According to r²SCAN+rVV10, K3 Sc1 Te3 (C2/m) has a volume per atom of 40.9 Å^3/atom.

At the EAM (force field) level, Co3 Cu10 Ni1 (C2) shows a volume per atom of 11.6 Å^3/atom.